With r2SCAN, we obtain for Ir2CrGa in P4/mmm a mean Bader basin volume (Ir) of 17.8 Å³, a mean Bader basin volume (Cr) of 9.3 Å³ and a mean Bader basin volume (Ga) of 9.8 Å³. With r²SCAN+rVV10, we obtain for CrTe2 (chromium ditelluride) in No. 64 a mean Bader basin volume (Cr) of 11.9 Å³ and a mean Bader basin volume (Te) of 33.9 Å³. With r2SCAN, we obtain for Sr15Ca in P4/mmm a mean Bader basin volume (Sr) of 54.7 Å³ and a mean Bader basin volume (Ca) of 79.2 Å³. With r²SCAN+rVV10, we obtain for C6H14ClNO5 in No. 4 a mean Bader basin volume (C) of 6.1 Å³, a mean Bader basin volume (H) of 4.2 Å³, a mean Bader basin volume (O) of 15.8 Å³, a mean Bader basin volume (N) of 12.2 Å³ and a mean Bader basin volume (Cl) of 33.9 Å³. With r2SCAN, we obtain for ThCu2Si2 in I4/mmm a mean Bader basin volume (Th) of 21.3 Å³, a mean Bader basin volume (Cu) of 13.7 Å³ and a mean Bader basin volume (Si) of 17.0 Å³. Calculations on Pt4 Si4 Sr1 in No. 97 with r2SCAN yield a mean Bader basin volume (Sr) of 19.8 Å³, a mean Bader basin volume (Pt) of 25.2 Å³ and a mean Bader basin volume (Si) of 10.7 Å³. Calculations on Co1 Ge1 Hf2 in No. 38 with r2SCAN yield a mean Bader basin volume (Hf) of 14.8 Å³, a mean Bader basin volume (Co) of 18.3 Å³ and a mean Bader basin volume (Ge) of 21.3 Å³. Calculations on O5 Pd1 Sr1 Y2 in No. 127 with r2SCAN yield a mean Bader basin volume (Sr) of 17.1 Å³, a mean Bader basin volume (Y) of 11.8 Å³, a mean Bader basin volume (Pd) of 16.2 Å³ and a mean Bader basin volume (O) of 12.8 Å³.